Ca5PdAu4 (P4/mmm, no. 123) was studied in DFT (r2SCAN), where its number of 4d electrons per palladium atom in filled states equals 9.7, its centroid of the occupied Pd 4d PDOS (EF = 0) equals -2.72 eV, its number of 5d electrons per gold atom in filled states equals 9.8 and its centroid of the occupied Au 5d PDOS (EF = 0) equals -4.75 eV.

Within DFT (r2SCAN), Ti6WFe5 (Immm, no. 71) is found to have a magnetization of 0.22 T and an electron spin polarisation at εF of -35 %.

Within DFT (r2SCAN), Y2MgRhO6 (R3, no. 146) is found to have a distance to the convex hull of 84 meV/atom, a crystal binding energy relative to isolated atoms of 6.00 eV atom⁻¹ and a density of 5.66 g/cm^3.

Within DFT (r2SCAN), LaFeGe2 (P-1) is found to have a mean La Bader volume of 22.3 Å³, a mean Fe Bader volume of 14.2 Å³ and a mean Ge Bader volume of 22.2 Å³.

HfSe2 (P-3m1, no. 164) was studied in HSE06+D3, where its magnetic moment equals 0.00 μB/atom.

Ba3NiSb2O9 (P63/mmc, no. 194) (600 K) was studied in r2SCAN+U, where its phonon thermal conductivity along the a axis equals 1.4 W/mK, its LTC along the b-axis equals 1.4 W/mK and its κph ∥ c equals 1.4 W/mK.

CsLiLa2Se4 (Cmcm, no. 63) was studied in hybrid DFT (HSE06), where its calculated lowest direct bandgap equals 2.48 eV and its calculated Eg^SOC equals 2.41 eV.

Within DFT (r2SCAN), CsKNi(CN)4 (C2/c, no. 15) is found to have a magnitude of the K quadrupole coupling constant of 1.67 MHz, a highest K NQR frequency of 0.900 MHz, a principal EFG component Vzz at the Ni site of -4.81 ×10²¹ V/m², a Ni-site field-gradient asymmetry parameter of 0.09, a magnitude of the Ni quadrupole coupling constant of 18.8 MHz and a highest Ni NQR frequency of 9.43 MHz.

hexagonal YSF was studied in DFT (r2SCAN), where its distance to the convex hull equals 40 meV/atom, its crystal binding energy relative to isolated atoms equals 5.96 eV atom⁻¹ and its density equals 3.92 g/cm^3. Experimentally, it has a density of 3.97 g/cm³ (hexagonal β, X-ray density).

Mn4AlSnGe (Cm) was studied in DFT (r2SCAN), where its atomic volume equals 15.9 A^3/atom.

Within hybrid DFT (HSE06), a Li substitutional on Cd in CdZn4Te4S (Imm2, no. 44) is found to have a (0/1-) level relative to the valence band maximum of 0.05 eV and a (0/1-) level's depth below the conduction band minimum of 1.97 eV.

Ag(111) on ZrO2(110) (polar orthorhombic hafnia structure) was studied in r2SCAN+rVV10 with HSE06 band edges, where its electron Schottky barrier equals 2.32 eV.

Ca2RhCuN (P4/mmm, no. 123) was studied in DFT (r2SCAN), where its CIELAB lightness L* equals 81, its CIELAB a* (+ red, − green) equals -1, its b* value equals 4 and its metric chroma C*ab equals 4.

Within DFT (r2SCAN), CaPdSeO6 (P312, no. 149) is found to have an εs of 10.4.

SrLaPd2Sb2 (P63/mmc, no. 194) was studied in r2SCAN+rVV10, where its calculated band gap equals 0.00 eV.

Li2Y2USe6 (C2/m) was studied in r2SCAN+rVV10, where its absolute local spin moment on U including SOC equals 1.85 Bohr magnetons.

Within DFT (r2SCAN), LaMnNi4 (Cmmm, no. 65) is found to have a ρλ figure of merit along the worst transport axis of 15.7 ×10⁻¹⁶ Ω m² and a transport spin polarization Pt of 16 %.

Within r2SCAN+rVV10 with HSE06 band edges, a Ca substitutional on La in rock-salt LaP (at the allowed chemical potentials that minimize its formation energy) is found to have an E_form (EF at midgap) of 0.71 eV.

MnPt15In4 (P4/mmm, no. 123) was studied in DFT (r2SCAN), where its μ_Mn equals 4.07 Bohr magnetons.

Within r2SCAN+U+rVV10, Mn(BF4)2 (C2/m, no. 12) is found to have a CBM effective mass of 28.00 m_0.

ZnSc2VO6 (P1) was studied in r2SCAN+U, where its spontaneous electric polarisation (Ps) equals 115 μC/cm2 and its upper bound on the polarization switching barrier equals 164 meV/atom.

A neutral N interstitial in Sc2GaAlN4 (I-4) (32-atom cell) was studied in DFT (LDA), where its total spin moment per cell equals 1 Bohr magnetons and its largest local spin magnetic moment μ_spin equals 0.346 Bohr magnetons.

Na2Tl (C2221) was studied in DFT (r2SCAN), where its NN Na–Tl separation equals 3.16 Å, its Tl–Tl nearest-neighbor distance equals 3.19 Å and its Na–Na nearest-neighbor distance equals 3.28 Å.

Within DFT (r2SCAN), Ca3Cu2O5 (Immm) is found to have a magnetic moment of 0.00 μB/atom.

Within DFT (r2SCAN), Pd7PtAg4 (P-1, no. 2) is found to have a mean Pd Bader volume of 15.6 Å³, a mean Pt Bader volume of 17.6 Å³ and a mean Ag Bader volume of 15.2 Å³.

Within DFT (r2SCAN), a film of ZrZn on CdS(0001) is found to have a specific interfacial energy of -0.84 J/m².

La3Cu4Zn7 (C2/m, no. 12) was studied in DFT (r2SCAN), where its E_f equals -0.28 eV atom⁻¹.

Within DFT (r2SCAN), L12 Ti3Hg is found to have a number of 3d electrons per titanium atom in filled states of 3.0, a centroid of the occupied Ti 3d PDOS (EF = 0) of -1.23 eV, a number of 5d electrons per mercury atom in filled states of 9.8 and a centroid of the occupied Hg 5d PDOS (EF = 0) of -7.76 eV.

Ca2MgIr4Ge3 (P-4m2, no. 115) was studied in DFT (r2SCAN), where its σ_abs/V for a small spherical nanoparticle in water at λ = 400–700 nm equals 17 μm²/μm³ and its σ_abs/V for a small spherical nanoparticle in water at λ = 700–1350 nm equals 5.0 μm²/μm³.

Within DFT (r2SCAN), ZrW2HfC4 (C2/m, no. 12) is found to have an atomic volume of 11.4 A^3/atom.

Ag2Cr2GeS6 (C2/m, no. 12) (300 K) was studied in DFT (r2SCAN), where its median free path of the heat carriers equals 19 nm, its κ-weighted median phonon speed equals 2.9 km s⁻¹ and its median lifetime of the phonons responsible for heat conduction equals 6.0 ps.

Pu3AsO3 (R-3, no. 148) was studied in DFT (r2SCAN), where its μ_Pu equals 4.29 Bohr magnetons, its μ_As equals -0.17 Bohr magnetons and its μ_O equals -0.05 Bohr magnetons.